DFT results

At the MACE-MPA-0 (machine-learned potential) level, Mo2Ru4IrAl (space group R-3m, no. 166) shows a unit cell volume (hexagonal axes) of 351.2 Å³, a number of formula units Z of 3 and a volume per atom of 14.63 Å³.
At the PET-MAD-S 1.6 (machine-learned potential) level, wolframite-type MgMoO4 shows a cell volume of 130.6 Å³ and a number of formula units Z of 2.
At the r²SCAN+rVV10 level, Pb2TeSe (space group R-3m, no. 166) shows a unit cell volume (hexagonal axes) of 378.7 Å³ and a number of atoms in the cell of 12.
At the r2SCAN level, TiMn2Rh (space group P4/mmm) shows a unit cell volume of 114.9 Å³ and a number of atoms in the cell of 8.
According to r²SCAN+rVV10, PdTe5 (space group P2/m, no. 10) has a volume of the unit cell of 171.9 Å³ and a number of atoms in the cell of 6.
At the LAK level, Ca3AsSb (space group Pmm2, no. 25) shows a volume of the conventional unit cell (5 atoms) of 185.7 Å³.
At the r2SCAN level, Mg2AlCr3S8 (space group R-3m) shows a unit cell volume (hexagonal axes, 42 atoms) of 790.9 Å³ and a volume per atom of 18.83 Å³.
At the r²SCAN+rVV10 level, ZrW2PtS8 (space group P3m1, no. 156) shows a volume of the unit cell of 233.2 Å³ and a number of formula units Z of 1.
At the PET-OMat-S (machine-learned potential) level, Nb7W (space group I4/mmm) shows a unit cell volume of 287.3 Å³ and a number of atoms in the cell of 16.
According to r²SCAN+rVV10, BaB2S4 (space group Cc, no. 9) has a unit cell volume (28 atoms) of 586.9 Å³.
According to HSE06, K2CoO3 (space group Cmcm, no. 63) has a unit-cell volume of 361.2 Å³ and a number of atoms in the cell of 24.
According to r2SCAN, TiWSi4 (space group Cmmm) has a unit cell volume (12 atoms) of 164.2 Å³.
According to LDA, V2CAsP (space group P2/m) has a unit cell volume of 118.2 Å³ and a number of formula units Z of 2.
According to LDA, Mo4AuC2As (space group P-6m2, no. 187) has a conventional cell volume of 105.1 Å³ and a number of formula units Z of 1.
According to GFN1-xTB (tight binding), HfZrTi2S8 (space group P2, no. 3) has a cell volume (12 atoms) of 237.6 Å³.
According to PET-OMat-S (machine-learned potential), Ti3AlCo4 (space group Im-3m, no. 229) has a volume of the conventional unit cell of 206.0 Å³ and a number of atoms in the cell of 16.